DFT results

orthorhombic MnNi5 (No. 38); r2SCAN; field gradient Vzz (Mn) 0.54 ×10²¹ V/m²; field gradient's asymmetry (Mn) 0.09; quadrupole coupling size (Mn) 4.34 MHz; highest NQR line (Mn) 1.30 MHz
monoclinic SmSnF7 (No. 14); r2SCAN; field gradient Vzz (Sn) -1.28 ×10²¹ V/m²; field gradient's asymmetry (Sn) 0.32
rhombohedral Ag3Bi3InSe8 (No. 166); r2SCAN+rVV10; field gradient Vzz (Bi) 5.37 ×10²¹ V/m²; field gradient's asymmetry (Bi) 0.64; quadrupole coupling size (Bi) 54.8 MHz; highest NQR line (Bi) 8.82 MHz; field gradient Vzz (In) -0.72 ×10²¹ V/m²; field gradient's asymmetry (In) 0.00
orthorhombic Ca4NiSn8 (No. 25); r2SCAN; field gradient Vzz (Ni) -1.97 ×10²¹ V/m²; field gradient's asymmetry (Ni) 0.57; quadrupole coupling size (Ni) 7.71 MHz; highest NQR line (Ni) 4.06 MHz
rhombohedral Na4LiCe3S8 (No. 166); r2SCAN; field gradient Vzz (Li) 0.02 ×10²¹ V/m²
CaPtRhO6 (P-31c); r2SCAN; field gradient Vzz (O) -7.25 ×10²¹ V/m²; field gradient's asymmetry (O) 0.95; quadrupole coupling size (O) 4.49 MHz; highest NQR line (O) 1.20 MHz
rhombohedral K2AtBr (No. 166); r2SCAN+rVV10; field gradient Vzz (Br) -2.30 ×10²¹ V/m²; field gradient's asymmetry (Br) 0.00; quadrupole coupling size (Br) 17.2 MHz; highest NQR line (Br) 8.59 MHz
orthorhombic In3Se (No. 44); r2SCAN+rVV10; field gradient Vzz (Se) 8.53 ×10²¹ V/m²; field gradient's asymmetry (Se) 0.76
cubic La12Fe6Ge (No. 204); r2SCAN; field gradient Vzz (La) -10.2 ×10²¹ V/m²; field gradient's asymmetry (La) 0.74; quadrupole coupling size (La) 50.6 MHz; highest NQR line (La) 10.2 MHz; field gradient Vzz (Fe) 2.60 ×10²¹ V/m²; field gradient's asymmetry (Fe) 0.41
monoclinic YRuGe2 (No. 11); r2SCAN; field gradient Vzz (Y) -2.50 ×10²¹ V/m²; field gradient's asymmetry (Y) 0.53; field gradient Vzz (Ru) -4.24 ×10²¹ V/m²; field gradient's asymmetry (Ru) 0.31; quadrupole coupling size (Ru) 47.2 MHz; highest NQR line (Ru) 13.9 MHz
orthorhombic BaInBi (No. 62); r2SCAN+rVV10; field gradient Vzz (Ba) -2.26 ×10²¹ V/m²; field gradient's asymmetry (Ba) 0.36; quadrupole coupling size (Ba) 12.9 MHz; highest NQR line (Ba) 6.57 MHz; field gradient Vzz (In) -6.20 ×10²¹ V/m²; field gradient's asymmetry (In) 0.06
hexagonal CaCoOS (No. 186); r2SCAN; field gradient Vzz (Ca) 4.49 ×10²¹ V/m²; field gradient's asymmetry (Ca) 0.02; quadrupole coupling size (Ca) 4.43 MHz; highest NQR line (Ca) 0.949 MHz; field gradient Vzz (Co) 3.15 ×10²¹ V/m²; field gradient's asymmetry (Co) 0.37
orthorhombic AgNi2CoF8 (No. 65); r2SCAN+U; field gradient Vzz (Ag) 21.9 ×10²¹ V/m²; field gradient's asymmetry (Ag) 0.07; field gradient Vzz (Ni) -4.28 ×10²¹ V/m²; field gradient's asymmetry (Ni) 0.03; quadrupole coupling size (Ni) 16.8 MHz; highest NQR line (Ni) 8.38 MHz
hexagonal Zr5Ge3Si (No. 193); r2SCAN; field gradient Vzz (Ge) -6.14 ×10²¹ V/m²; field gradient's asymmetry (Ge) 0.77; quadrupole coupling size (Ge) 29.1 MHz; highest NQR line (Ge) 4.60 MHz; field gradient Vzz (Si) 4.37 ×10²¹ V/m²; field gradient's asymmetry (Si) 0.00
La12Co6Sb (Im-3); r2SCAN; field gradient Vzz (La) -7.50 ×10²¹ V/m²; field gradient's asymmetry (La) 0.61; quadrupole coupling size (La) 37.4 MHz; highest NQR line (La) 7.69 MHz; field gradient Vzz (Co) -4.31 ×10²¹ V/m²; field gradient's asymmetry (Co) 0.03
triclinic VPd5Pt5 (No. 1); r2SCAN; field gradient Vzz (V) -0.96 ×10²¹ V/m²; field gradient's asymmetry (V) 0.93; quadrupole coupling size (V) 1.21 MHz; highest NQR line (V) 0.235 MHz
Mn2PtBr8 (C2/m); r2SCAN+U+rVV10; field gradient Vzz (Mn) 4.15 ×10²¹ V/m²; field gradient's asymmetry (Mn) 0.54; quadrupole coupling size (Mn) 33.1 MHz; highest NQR line (Mn) 9.46 MHz
triclinic C9H25NOPbSi2 (No. 2); r2SCAN+rVV10; field gradient Vzz (O) 14.0 ×10²¹ V/m²; field gradient's asymmetry (O) 0.71; quadrupole coupling size (O) 8.68 MHz; highest NQR line (O) 2.41 MHz
cubic InMo4Se8 (No. 216); r2SCAN; field gradient Vzz (In) 1.41 ×10²¹ V/m²; field gradient's asymmetry (In) 0.41; quadrupole coupling size (In) 26.3 MHz; highest NQR line (In) 4.32 MHz; field gradient Vzz (Mo) -2.47 ×10²¹ V/m²; field gradient's asymmetry (Mo) 0.58
Cs3AgF6 (I4/mmm); r2SCAN; field gradient Vzz (Ag) -26.0 ×10²¹ V/m²; field gradient's asymmetry (Ag) 0.00
orthorhombic MgAg2Ga3 (No. 26); r2SCAN; field gradient Vzz (Mg) 0.32 ×10²¹ V/m²; field gradient's asymmetry (Mg) 0.76; quadrupole coupling size (Mg) 1.53 MHz; highest NQR line (Mg) 0.420 MHz
orthorhombic Ba4InBi8 (No. 25); r2SCAN+rVV10; field gradient Vzz (In) 3.06 ×10²¹ V/m²; field gradient's asymmetry (In) 0.85; quadrupole coupling size (In) 57.1 MHz; highest NQR line (In) 8.93 MHz
monoclinic BaIrSn (No. 12); r2SCAN; field gradient Vzz (Ba) -8.67 ×10²¹ V/m²; field gradient's asymmetry (Ba) 0.12; quadrupole coupling size (Ba) 49.5 MHz; highest NQR line (Ba) 24.8 MHz; field gradient Vzz (Sn) 19.7 ×10²¹ V/m²; field gradient's asymmetry (Sn) 0.69
monoclinic Ti4AlSn (No. 12); r2SCAN; field gradient Vzz (Al) 1.52 ×10²¹ V/m²; field gradient's asymmetry (Al) 0.08; quadrupole coupling size (Al) 5.40 MHz; highest NQR line (Al) 1.62 MHz; field gradient Vzz (Sn) 13.4 ×10²¹ V/m²; field gradient's asymmetry (Sn) 0.11